DFT results

K2NiFe(CN)6 (Fm-3m)
functional: r²SCAN
cell volume V: 1048 Å³
number of atoms in the cell: 64

cubic AuMo₃ (#223)
functional: vdW-DF2
unit cell volume: 138.5 Å³
number of formula units Z: 2
volume per atom: 17.31 Å³

tetragonal HgAgSbO₄ (#82)
functional: PBEsol
cell volume V: 230.7 Å³
number of atoms in the cell: 14
volume per atom: 16.48 Å³

GdTaO4 (P2/c)
functional: PBEsol
unit cell volume (12 atoms): 149.1 Å³

rhombohedral Sn₂Si₅ (#160)
functional: PET-OMAD-S (machine-learned potential)
cell volume (hexagonal axes): 991.4 Å³
number of formula units Z: 6

triclinic TiHg₂I₆ (#2)
functional: vdW-DF3-opt2
volume of the conventional unit cell (Z = 1): 317.8 Å³

cubic PbHf₃ (#221)
functional: BEEF-vdW
volume of the conventional unit cell (4 atoms): 90.16 Å³

monoclinic ordered AgAsS₁.₅Te₀.₅Se (#8)
functional: LDA
unit cell volume (20 atoms): 442.3 Å³